crystal & symmetry & method & Ti-projected spin moment magnitude from a calculation with spin-orbit coupling [μB] & total spin magnetization with SOC [μB per formula unit] \\
\hline
Ti6InSb & Pm-3 & r²SCAN & 0.80 & 6.78 \\